1. SnTa2Se4 [Imm2]: r²SCAN total magnetic moment 0.00 μB per formula unit
2. OsTa2W [P4/mmm]: r²SCAN total magnetic moment 0.00 μB per formula unit
3. NbReSSe3 [P3m1]: DFT-LDA total magnetic moment 0.00 μB per formula unit
4. BeGeN2 [P-3m1]: r2SCAN+rVV10 total magnetic moment 0.00 μB per formula unit
5. Ge2MnS14Y6 [P3]: r²SCAN total magnetic moment 0.00 μB per formula unit
6. Fe2LaO5Ra [Pbam]: r²SCAN total magnetic moment 0.00 μB per formula unit
7. Ga2Pt4RhSi [Pbam]: GGA-PBE total magnetic moment 0.00 μB per formula unit
8. GeS16Ti9 [P-3m1]: r²SCAN total magnetic moment 0.00 μB per formula unit
9. N4TaY3 [C2/m]: r²SCAN total magnetic moment 0.00 μB per formula unit
10. YFe2O6 [P-31m]: DFT-LDA (remark: other calculations of this phase find no net moment) total magnetic moment 4.99 μB per formula unit
11. Cl3LiMn [R-3]: r2SCAN+U+rVV10 total magnetic moment 0.00 μB per formula unit
12. CsRbAl2Ti2O8 [P-4]: r²SCAN total magnetic moment 0.00 μB per formula unit
13. Co5CrO8 [R-3m]: PBE+U total magnetic moment 0.00 μB per formula unit
14. INpO2 [P2_1/m]: r2SCAN+rVV10 total magnetic moment 0.00 μB per formula unit
15. Mg16NS15 [Fmm2]: r2SCANh (remark: the magnetic order is undecided) total magnetic moment 0.00 μB per formula unit
16. Fe2Ni5V [Fmm2]: r²SCAN total magnetic moment 6.7 μB per formula unit
17. BiSbSe4 [P1]: r2SCAN+rVV10 total magnetic moment 0.00 μB per formula unit
18. MgNiO2 [P4/mmm]: SOGGA total magnetic moment 0.07 μB per formula unit
19. O2RhSr [Cmcm]: r²SCAN total magnetic moment 0.4 μB per formula unit
20. GaGe3Y4 [Pmm2]: r²SCAN total magnetic moment 0.00 μB per formula unit
21. nickel sesquioxide [Fdd2]: HSE total magnetic moment 2.0 μB per formula unit
22. F4FeMn [Pm]: r2SCAN+U (remark: the magnetic order is undecided) total magnetic moment 5.00 μB per formula unit
23. Ag2Co3Ni3 [P3m1]: r²SCAN (remark: another spin order may be lower) total magnetic moment 7.88 μB per formula unit
24. DyGe2Pd [Immm]: GGA-PBE (remark: 4f moments left out) total magnetic moment 0.00 μB per formula unit